DFT results

We ran r2SCAN with HSE06 band edges on Mg vacancy in Rb4Mg3H10 (Cmce) (site 4a at 0 0 0, in equilibrium with the phases into which the crystal would decompose) and found that its formation energy (charge +2, Fermi level at VBM) is -1.64 eV, its formation energy (charge +1, Fermi level at VBM) is 1.27 eV, its formation energy (charge 0, Fermi level at VBM) is 2.26 eV and its formation energy (charge -2, Fermi level at VBM) is 8.16 eV.